Within DFT-LDA, ordered Al₀.₅Ga₀.₅PTe₂Se₂ (P1) (remark: doubtful: it relaxed to a cell whose proportions differ from the given one's by over 8%) is found to have a conventional cell volume of 325.7 Å³ and a number of atoms in the cell of 12. Rb3K2I5 (Immm) was studied in SevenNet-l3i5+D3(BJ) (machine-learned potential), where its conventional cell volume (20 atoms) equals 901.5 Å³ and its volume per atom equals 45.08 Å³. InGd₂ (P6₃/mmc) was studied in r2SCAN+rVV10, where its conventional cell volume equals 170.1 Å³ and its number of atoms in the cell equals 6. Al₂In₃N₅ (I4̄m2) was studied in r2SCAN+D3(BJ)-ATM, where its conventional cell volume equals 264.7 Å³ and its number of formula units Z equals 2. Within r2SCAN meta-GGA, VHfO₄ (I4₁md) is found to have a conventional cell volume of 268.1 Å³, a number of formula units Z of 4 and a volume per atom of 11.17 Å³. rock-salt PbS was studied in DFT-LDA, where its conventional cell volume equals 198.8 Å³ and its number of atoms in the cell equals 8. NaCl-type YTe was studied in DFT (PBEsol), where its conventional cell volume equals 224.1 Å³ and its number of formula units Z equals 4. Hf₂Ge₂SeS (P4mm) was studied in r2SCAN meta-GGA, where its conventional cell volume equals 108.7 Å³ and its number of formula units Z equals 1. LiAg₉ (P4/m) was studied in GFN1-xTB (tight binding), where its conventional cell volume (Z = 1) equals 184.9 Å³. Within r2SCAN+SOC, SrAgTeF (P4/nmm) is found to have a conventional cell volume (Z = 2) of 181.9 Å³ and a volume per atom of 22.74 Å³. ZnH2 (P42/mnm) was studied in r2SCAN meta-GGA, where its conventional cell volume equals 50.84 Å³, its number of formula units Z equals 2 and its volume per atom equals 8.474 Å³. ordered Mo₀.₇₅W₀.₂₅S₂ (P6̄m2) was studied in GFN1-xTB (tight binding) (remark: doubtful: it relaxed to a cell whose proportions differ from the given one's by over 8%), where its conventional cell volume equals 210.7 Å³ and its number of atoms in the cell equals 12. Within SevenNet-0 (machine-learned potential), Sr2CdSb2 (Cmc21) is found to have a conventional cell volume of 686.9 Å³, a number of atoms in the cell of 20 and a volume per atom of 34.34 Å³. CrLiKO₄ (I222) was studied in r2SCAN meta-GGA, where its conventional cell volume equals 218.4 Å³ and its number of formula units Z equals 2. Within DFT-LDA, Al₅Te₆ (C2/m) is found to have a conventional cell volume (22 atoms) of 549.2 Å³. Within DFT (PBE), NbTaY₂O₈ (P1̄) is found to have a conventional cell volume of 160.5 Å³ and a number of formula units Z of 1.